Simulation summary

Calculations on AgV2O6H (C2/c) with r2SCAN meta-GGA yield an electron occupation of the 4d subshell per silver atom of 9.8, an Ag 4d-band center vs. VBM (occupied states) of -1.39 eV, an electron occupation of the 3d subshell per vanadium atom of 2.9, a V 3d-band center vs. VBM (occupied states) of -4.28 eV, an electron occupation of the 2p subshell per oxygen atom of 4.8 and an O 2p-band center vs. VBM (occupied states) of -3.43 eV.
With r2SCAN meta-GGA, we obtain for Ca4Mg2Zn3 (C2/m) an electron occupation of the 3d subshell per zinc atom of 10 and an EF-referenced center of mass of the occupied Zn 3d partial DOS of -7.29 eV.
Calculations on Mg4Pt2Cu (R-3m) with r2SCAN meta-GGA yield an electron occupation of the 5d subshell per platinum atom of 9.5, an EF-referenced center of mass of the occupied Pt 5d partial DOS of -3.35 eV, an electron occupation of the 3d subshell per copper atom of 9.9 and an EF-referenced center of mass of the occupied Cu 3d partial DOS of -2.92 eV.
Calculations on La2Pt3 (Fdd2) with r2SCAN meta-GGA yield an electron occupation of the 5d subshell per lanthanum atom of 2.1, an EF-referenced center of mass of the occupied La 5d partial DOS of -2.91 eV, an electron occupation of the 4f subshell per lanthanum atom of 0.2, an EF-referenced center of mass of the occupied La 4f partial DOS of -2.45 eV, an electron occupation of the 5d subshell per platinum atom of 9.0 and an EF-referenced center of mass of the occupied Pt 5d partial DOS of -3.27 eV.
With r2SCAN meta-GGA, we obtain for Mg4IrPdGe2 (P-6m2) an electron occupation of the 4p subshell per germanium atom of 3.6 and an EF-referenced center of mass of the occupied Ge 4p partial DOS of -3.55 eV.
With r²SCAN+rVV10, we obtain for (H3O)Cl·5H2O (Pbcm) an electron occupation of the 2p subshell per oxygen atom of 5.0, an O 2p-band center vs. VBM (occupied states) of -3.49 eV, an electron occupation of the 1s subshell per hydrogen atom of 0.4, a H 1s-band center vs. VBM (occupied states) of -6.43 eV, an electron occupation of the 3p subshell per chlorine atom of 5.6 and a Cl 3p-band center vs. VBM (occupied states) of -0.30 eV.
Calculations on ScMoO4F (C2/m) with r2SCAN meta-GGA yield an electron occupation of the 3d subshell per scandium atom of 1.1, a Sc 3d-band center vs. VBM (occupied states) of -2.73 eV, an electron occupation of the 4d subshell per molybdenum atom of 3.4, a Mo 4d-band center vs. VBM (occupied states) of -3.48 eV, an electron occupation of the 2p subshell per oxygen atom of 4.8 and an O 2p-band center vs. VBM (occupied states) of -1.75 eV.
Calculations on CoCr2TiO6 (R3) with r²SCAN+U yield an electron occupation of the 2p subshell per oxygen atom of 5.0 and an O 2p-band center vs. VBM (occupied states) of -3.65 eV.
With r2SCAN meta-GGA, we obtain for Ag8GeS6 (Pmn21) an electron occupation of the 4d subshell per silver atom of 9.8, an Ag 4d-band center vs. VBM (occupied states) of -3.53 eV, an electron occupation of the 4s subshell per germanium atom of 1.2, a Ge 4s-band center vs. VBM (occupied states) of -10.63 eV, an electron occupation of the 4p subshell per germanium atom of 2.2 and an electron occupation of the 3p subshell per sulfur atom of 4.8.
Calculations on Rb3PrBi2Se6 (C2/m) with r²SCAN+rVV10 yield an electron occupation of the 4p subshell per rubidium atom of 6.0, a Rb 4p-band center vs. VBM (occupied states) of -10.45 eV, an electron occupation of the 5d subshell per praseodymium atom of 1.8, an electron occupation of the 6s subshell per bismuth atom of 2.0, a Bi 6s-band center vs. VBM (occupied states) of -9.69 eV and an electron occupation of the 6p subshell per bismuth atom of 2.2.
With r2SCAN meta-GGA, we obtain for Hf2TaGe6 (C222) an electron occupation of the 4p subshell per germanium atom of 2.7 and an EF-referenced center of mass of the occupied Ge 4p partial DOS of -3.57 eV.
With r2SCAN meta-GGA, we obtain for Sc3Mg3Pd2 (P-62m) an electron occupation of the 3d subshell per scandium atom of 1.9, an EF-referenced center of mass of the occupied Sc 3d partial DOS of -1.71 eV, an electron occupation of the 4d subshell per palladium atom of 9.3 and an EF-referenced center of mass of the occupied Pd 4d partial DOS of -3.67 eV.
Calculations on Cu3Ag (P21/m) with r2SCAN meta-GGA yield an electron occupation of the 3d subshell per copper atom of 9.8, an EF-referenced center of mass of the occupied Cu 3d partial DOS of -2.81 eV, an electron occupation of the 4d subshell per silver atom of 9.8 and an EF-referenced center of mass of the occupied Ag 4d partial DOS of -5.27 eV.
With r2SCAN meta-GGA, we obtain for Ti2PdPt3 (Cmmm) an electron occupation of the 3d subshell per titanium atom of 2.8, an EF-referenced center of mass of the occupied Ti 3d partial DOS of -2.67 eV, an electron occupation of the 4d subshell per palladium atom of 9.2, an EF-referenced center of mass of the occupied Pd 4d partial DOS of -3.73 eV, an electron occupation of the 5d subshell per platinum atom of 8.9 and an EF-referenced center of mass of the occupied Pt 5d partial DOS of -4.09 eV.
With r2SCAN meta-GGA, we obtain for Ti2GaC MAX phase an electron occupation of the 2p subshell per carbon atom of 3.4 and an EF-referenced center of mass of the occupied C 2p partial DOS of -3.43 eV.
With r2SCAN meta-GGA, we obtain for HfNbAl4 (F-43m) an electron occupation of the 5d subshell per hafnium atom of 3.2, an EF-referenced center of mass of the occupied Hf 5d partial DOS of -2.44 eV, an electron occupation of the 4d subshell per niobium atom of 4.5, an EF-referenced center of mass of the occupied Nb 4d partial DOS of -2.13 eV, an electron occupation of the 3p subshell per aluminum atom of 2.3 and an EF-referenced center of mass of the occupied Al 3p partial DOS of -4.44 eV.